DFT results

With r2SCAN + SOC, we obtain for electrons in BaAl4Sb2O12 [I4/m] a Seebeck coefficient at 300 K (doping 1e+18 per cm³) of -394 μV/K, a Seebeck coefficient at 300 K (doping 1e+19 per cm³) of -204 μV/K and a Seebeck coefficient at 300 K (doping 1e+20 per cm³) of -64 μV/K. With HSE06 + SOC, we obtain for electrons in SnAs$_4$Se$_7$ [P$\bar{3}$m1, #164] a Seebeck coefficient at 300 K (doping 1e+18 per cm³) of -316 μV/K, a Seebeck coefficient at 300 K (doping 1e+19 per cm³) of -130 μV/K and a Seebeck coefficient at 300 K (doping 1e+20 per cm³) of -45 μV/K. Calculations on n-type carriers in tetragonal AgCuIn2Te4 [I-42m, No. 121] with r2SCAN + SOC (remark: The undoped crystal's own electrons and holes change the coefficient by 10 μV/K or more up to 10¹⁹ per cm³ at 600 K and up to 10¹⁹ at 900 K, and the second set's often at heavier doping and lower temperature too. Those values hang on the gap, and on giving electrons and holes the same relaxation time. r2SCAN usually makes a gap too narrow. HSE06 gives these bands a gap of 0.52 eV) yield a Seebeck coefficient at 300 K (doping 1e+18 per cm³) of -130 μV/K, a Seebeck coefficient at 300 K (doping 1e+19 per cm³) of -112 μV/K and a Seebeck coefficient at 300 K (doping 1e+20 per cm³) of -50 μV/K. With r2SCAN + SOC, we obtain for holes in Pt$_3$Zn$_2$O$_8$ [C2/m, #12] a Seebeck coefficient at 300 K (doping 1e+18 per cm³) of 606 μV/K, a Seebeck coefficient at 300 K (doping 1e+19 per cm³) of 409 μV/K, a Seebeck coefficient at 300 K (doping 1e+20 per cm³) of 225 μV/K and a Seebeck coefficient at 300 K (doping 1e+21 per cm³) of 93 μV/K.